Calculated properties

HSE06 + spin-orbit coupling gives cubic CsSnCl3 [Pm-3m] an intrinsic carrier concentration at 600 K of 1.7e+15 cm^-3 and an intrinsic carrier concentration at 900 K of 5e+16 cm^-3.
r2SCAN + spin-orbit coupling predicts that BeZnSi2As4 [I-4, #82] has an intrinsic carrier concentration at 900 K of 2.7e+16 cm^-3.
HSE06 + spin-orbit coupling gives NiSi3P4 [I-42m] an intrinsic carrier concentration at 600 K of 2.1e+16 cm^-3 and an intrinsic carrier concentration at 900 K of 8.1e+17 cm^-3.
r2SCAN + spin-orbit coupling gives SrMg2Bi2 [P-3m1] (remark: The undoped crystal's own electrons and holes change the coefficient by 10 μV/K or more up to 10¹⁸ per cm³ at 600 K and up to 10¹⁹ at 900 K, and the second set's often at heavier doping and lower temperature too. Those values hang on the gap, and on giving electrons and holes the same relaxation time. r2SCAN usually makes a gap too narrow. HSE06 gives these bands a gap of 0.50 eV) an intrinsic carrier concentration at room temperature of 9.4e+13 cm^-3, an intrinsic carrier concentration at 600 K of 1.2e+17 cm^-3 and an intrinsic carrier concentration at 900 K of 1.7e+18 cm^-3.
r2SCAN + spin-orbit coupling gives BaAuGa [P2_13, #198] (remark: The undoped crystal's own electrons and holes change the coefficient by 10 μV/K or more up to 10²¹ per cm³ at 300 K, up to 10²¹ at 600 K and up to 10²¹ at 900 K, and the second set's often at heavier doping and lower temperature too. Those values hang on the overlap, and on giving electrons and holes the same relaxation time. r2SCAN can close a real gap. HSE06 gives these bands no gap) an intrinsic carrier concentration at room temperature of 6.9e+20 cm^-3, an intrinsic carrier concentration at 600 K of 7.4e+20 cm^-3 and an intrinsic carrier concentration at 900 K of 8.3e+20 cm^-3.
HSE06 + spin-orbit coupling predicts that Zr3Al4C6 [R-3m, #166] has an intrinsic carrier concentration at room temperature of 1.2e+21 cm^-3, an intrinsic carrier concentration at 600 K of 1.2e+21 cm^-3 and an intrinsic carrier concentration at 900 K of 1.2e+21 cm^-3.
r2SCAN + spin-orbit coupling predicts that ordered Ge0.4375Si0.5625 [P1, #1] (remark: The undoped crystal's own electrons and holes change the coefficient by 10 μV/K or more up to 10¹⁹ per cm³ at 900 K, and the second set's often at heavier doping and lower temperature too. Those values hang on the gap, and on giving electrons and holes the same relaxation time. r2SCAN usually makes a gap too narrow. HSE06 gives these bands a gap of 1.00 eV) has an intrinsic carrier concentration at 600 K of 8e+16 cm^-3 and an intrinsic carrier concentration at 900 K of 1.5e+18 cm^-3.
r2SCAN + spin-orbit coupling predicts that Ba2ZnBiSb [Cmc2_1, #36] (remark: The undoped crystal's own electrons and holes change the coefficient by 10 μV/K or more up to 10¹⁸ per cm³ at 300 K, up to 10¹⁹ at 600 K and up to 10¹⁹ at 900 K, and the second set's often at heavier doping and lower temperature too. Those values, of which some even have their sign reversed, hang on the gap, and on giving electrons and holes the same relaxation time. r2SCAN usually makes a gap too narrow. HSE06 gives these bands a gap of 0.25 eV) has an intrinsic carrier concentration at room temperature of 1.3e+17 cm^-3, an intrinsic carrier concentration at 600 K of 2.1e+18 cm^-3 and an intrinsic carrier concentration at 900 K of 9.2e+18 cm^-3.